Q: What does DFT (r2SCAN) give for Mg2Pt5Ga (space group Pbam)?
A: The shortest Pt–Ga bond length is 2.59 Å and the shortest Mg–Pt bond length is 2.70 Å.

Q: What does DFT (r2SCAN) give for Mn3TiS6 (space group R3)?
A: The F_vib including zero-point energy at 50 K is 37 meV per atom, the F_vib including zero-point energy at 100 K is 34 meV per atom, the F_vib including zero-point energy at 200 K is 19 meV per atom, the F_vib including zero-point energy at 298 K is -6 meV per atom, the F_vib including zero-point energy at 600 K is -125 meV per atom and the F_vib including zero-point energy at 1000 K is -343 meV per atom.

Q: What does HSE06+D3 give for PtIn2Te5 (space group R-3m)?
A: The computed band gap is 0.00 eV.

Task: estimate the r2SCAN+rVV10 result for PtV2Te3 (space group Cm).
Answer: density ρ 8.32 g cm⁻³, E_compound − E_competing phases 40 meV per atom, cohesive energy 4.45 eV per atom and DOS(EF) 0.16 per eV per atom